Calculated properties

When trigonal Rh5PtNi4 (No. 156) (-3.6% [0001] uniaxial strain) is calculated with PBEsol (remark: doubtful), the net magnetic moment μ is 0.05 μ_B/atom.
When tetragonal Ti2V7Ag3Cd4 (No. 123) is calculated with PBEsol, the net magnetic moment μ is 0.00 μ_B/atom.
When tetragonal Nb3S2 (No. 139) is calculated with optB86b-vdW, the net magnetic moment μ is 0.00 μ_B/atom.
When tetragonal Bi2CoO6 (No. 136) is calculated with r2SCAN+U, the net magnetic moment μ is 0.00 μ_B/atom.
When rhombohedral ScHfCr3As5 (No. 160) is calculated with r²SCAN (remark: the magnetic order is undecided), the net magnetic moment μ is 0.32 μ_B/atom.
When orthorhombic YFe (No. 63) is calculated with r²SCAN, the net magnetic moment μ is 0.00 μ_B/atom.
When cubic Pb2MnTeO6 (No. 225) is calculated with r2SCAN+U, the net magnetic moment μ is 0.00 μ_B/atom.
We ran r²SCAN on CrMnAsP (P21) (2 + 2 superlattice) and found that its net magnetic moment μ is 0.76 μ_B/atom.
We ran r²SCAN on monoclinic ZnAl2ZrN4 (No. 7) and found that its net magnetic moment μ is 0.00 μ_B/atom.
When hexagonal CaTe (calcium telluride) (No. 194) is calculated with r²SCAN, the net magnetic moment μ is 0.00 μ_B/atom.
We ran r²SCAN on rhombohedral Li3Sc5S8 (No. 166) and found that its net magnetic moment μ is 0.00 μ_B/atom.
When Ca3Ni8Sn (R3m) is calculated with r²SCAN, the net magnetic moment μ is 0.10 μ_B/atom.